According to r2SCAN meta-GGA, InAuTe4 (No. 12) (ε_biax = +1.5% in the (001) plane) has a minimum optical phonon frequency ω_min at the Γ point (imaginary modes negative) of -32.10 cm^-1.
According to r2SCAN meta-GGA, L12 Tl3La (No. 221) has an EPC constant λ of 0.61, a Σλ_ν/λ for the three lowest phonon branches (ν = 1–3) of 31 %, a critical temperature for superconductivity of 1.2 K, an anisotropic superconducting transition temperature of 1.3 K, a superconducting transition temperature from the McMillan formula of 1.4 K and an Allen–Dynes Tc of 1.4 K. Measurements on it find a superconducting temperature of 1.63 K (AuCu3 type).
At the OFR2 level, Pd9Ca2Sb4 (No. 164) shows a DOS near EF (about ±0.4 eV) of 0.481 states/eV per atom.
At the r2SCAN meta-GGA level, LaK3Sb2O6 (No. 164) shows a Sb quadrupolar coupling magnitude of 416 MHz, a highest ν_NQR(Sb) of 125 MHz, a main component Vzz of the EFG tensor at O of 7.01 ×10²¹ V/m², an O-site field-gradient asymmetry parameter of 0.18, an O quadrupolar coupling magnitude of 4.34 MHz and a highest ν_NQR(O) of 1.29 MHz.
According to r2SCAN meta-GGA, RhRb2Te3O12 (No. 166) has a main component Vzz of the EFG tensor at Rb of 0.85 ×10²¹ V/m², a Rb-site field-gradient asymmetry parameter of 0.19, a Rb quadrupolar coupling magnitude of 2.75 MHz, a highest ν_NQR(Rb) of 1.38 MHz, a main component Vzz of the EFG tensor at Rh of -16.1 ×10²¹ V/m² and a Rh-site field-gradient asymmetry parameter of 0.11.
At the r2SCAN meta-GGA level, Zr2Mn2In (Cmmm) shows a width of the photon-energy range with hyperbolic dispersion of 0.00 eV and an average interband dielectric loss factor ε″ over the 800–2500 nm band of 32.
According to HSE06 hybrid DFT, a neutral La vacancy (next to 2 Al, 2 Bi and 8 La) in BiAlLa6 (No. 123) (32 atoms per supercell, pure elements as reference) (remark: doubtful: it includes the strain energy of another functional's geometry) has a formation energy E_f of 0.78 eV.
According to r2SCAN meta-GGA, Ba2ThPoO6 (R-3) has a ΔE_hull of 14 meV per atom, an E_coh per atom of 5.71 eV/atom, a ρ of 7.63 g/cm3 and a formation enthalpy with spin-orbit coupling of -2.717 eV/atom.
According to r2SCAN meta-GGA, Ca2LaIr2 (Immm) has a ρλ along the worst axis of 29.6 ×10⁻¹⁶ Ω m².
According to r²SCAN+rVV10, CdHg4Se5 (No. 119) has a Hg 5d partial density of states at the Fermi level per eV per Hg atom of 0.001, a Cd 4d partial density of states at the Fermi level per eV per Cd atom of 0.00 and a Se 4p partial density of states at the Fermi level per eV per Se atom of 0.008.
According to r2SCAN meta-GGA, CaCm2H8 (Immm) has an electron effective mass along [100] of 0.82 m_0, an effective electron mass in the c direction of 0.88 m_0 and an electron effective mass along [010] of 1.4 m_0.
According to r2SCAN meta-GGA, Rh2Co3 (No. 71) has an optical dielectric constant (real part, 633 nm) of -10 and an optical dielectric constant (imaginary part, 633 nm) of 31.
According to SG4, InBPSb (Pmm2) has an E_form of 0.06 eV/atom.
At the r²SCAN+rVV10 level, Sr2RhCu (R3m) shows an unscreened free-electron (Drude) plasma energy of 2.45 eV, a lowest unscreened intraband plasma energy over electric-field directions of 2.25 eV, a position of the lowest plasmon resonance of 8.69 eV, a localized surface plasmon resonance quality factor −ε1/ε2 at 633 nm of 0.01, a solar absorptance of an opaque sample of 48 % and a T_vis of a 10 nm film of 37 %.
According to r²SCAN+rVV10, HgCN2 (No. 14) (ε_biax = -1% in the (001) plane) has an onset of the high-absorption region (α ≥ 10/μm) of 3.224 eV, an optical reflectance for 589 nm light of 16.83 %, a real part of the complex refractive index at 589 nm of 2.391, an imaginary part of the refractive index at 589 nm of 0.000, a real part of the complex refractive index at 193 nm of 2.097 and an imaginary part of the refractive index at 193 nm of 1.191.
At the r2SCAN meta-GGA level, GaRhCrTi (No. 216) (remark: elastically unstable) shows a ρ of 7.82 g/cm3.